Calculated properties

According to r²SCAN+U, Ca1 Eu1 Fe1 O6 Sb1 (Pm) has a Sb 5s PDOS per atom integrated over occupied states of 0.6, an occupied Sb 5s band centre relative to E_F of -9.95 eV, a Sb 5p PDOS per atom integrated over occupied states of 1.0, an occupied Sb 5p band centre relative to E_F of -6.68 eV, an O 2p PDOS per atom integrated over occupied states of 5.1 and an occupied O 2p band centre relative to E_F of -4.28 eV. According to r²SCAN, Cu1 Ga1 Sr1 (P213) has an average Bader charge of Sr of 1.34 e, an average Bader charge of Cu of -0.79 e and an average Bader charge of Ga of -0.55 e. At the r²SCAN+rVV10 level, CuAu(101)/baryte-structured BaSO4(001) shows an interfacial distance of 2.34 Å. At the r²SCAN level, Si1 Y2 (Cmcm) shows a volumetric mass density of 4.36 g cm⁻³, an energy relative to competing phases of 80 meV atom⁻¹, a crystal binding energy relative to isolated atoms of 4.93 eV/atom and a N(E_F) of 0.27 per eV per atom. According to r²SCAN, Co3 La2 O7 (P21) (remark: the magnetic order is undecided) has a largest atomic magnetic moment of 2.58 Bohr magnetons and a net magnetization of 0.00 T. At the HSE level, Ag2 Cu1 Pd3 (P-3m1) shows a density of states N(E) averaged over approximately E_F ± 0.4 eV of 0.293 states/eV per atom, a G_Hill of 31.35 GPa, an E_Hill of 86.98 GPa, a frequency of the highest optical mode at Γ in the computed cell of 197.4 cm^-1, a PdCu–PdAg mixing energy (Pm-3m endmembers as reference) of 34.86 meV atom⁻¹ and a ν_VRH of 0.387. At the r²SCAN with HSE06 band edges level, a missing oxygen atom in Ba1 O3 Sr2 (Immm) (crystallographic site 2d, (x, y, z) = (0.5, 0, 0.5)) (remark: further charges may be stable) shows a spectral width of the emission at T = 300 K (h⁺ capture, initial q = +1) of 0.46 eV. According to r²SCAN+rVV10 shifted to the HSE06 gap, Al1 H1 S1 (Pnnm) has a direct absorption edge (α = 1 μm⁻¹) of 5.03 eV, a calculated absorption edge offset above E_g of 0.63 eV, a direct absorption edge (α = 10 μm⁻¹) of 5.63 eV, an α_dir(589 nm) of 0.00 per μm and a theoretical maximum power conversion efficiency of a 0.5 μm thick solar cell from direct absorption of 0.0 %. At the r²SCAN level, Hf4ZnAlC2 (P-6m2) shows a Fermi-level density of states g(E_F) in the presence of SOC of 0.42 per eV per atom and a cohesive energy per atom with spin-orbit coupling (SOC) of 6.24 eV/atom. According to r²SCAN+U shifted to the HSE06 gap, As1 Ni1 O5 Zn1 (Pnma) has a RI at 589 nm (along a) of 2.17, a refractive index along the b axis at 589 nm of 2.60 and a refractive index at 589 nm for light polarized along c of 2.31. According to r²SCAN, molybdenum triboride (MoB3) (R-3m) has a dω/dP of the highest-frequency phonon of 5.5 cm-1/GPa, a Grueneisen coefficient of the highest-lying vibrational mode of 1.59, a minimum mode Grüneisen parameter γ_min (ω ≥ 50 cm-1) of 0.0 and a bulk modulus (K) of 277 GPa. According to r²SCAN, LiPuO3 (Pnma) has a c-axis hole effective mass of 2.2 mₑ, an effective mass of holes in the a direction of 2.4 mₑ and an effective mass of holes in the b direction of 3.6 mₑ.